HgPtO2 (C2/m); r2SCAN with spin-orbit coupling; signed inversion gap at the r2SCAN level (positive if normal, negative if inverted) 1.51 eV